{"compound": "Bi2 Cd2 K3 Na1 O1", "space_group": "Immm", "method": "DFT-r2SCAN", "volume per atom [Å³/atom]": 28.5}
{"compound": "cubic TiN(100) on a cubic TaN(100) substrate", "method": "r²SCAN+rVV10", "interfacial work of separation [J m-2]": 3.69, "closest atomic contact across the interface [Å]": 2.12, "contact potential difference V_CPD [eV]": -0.164}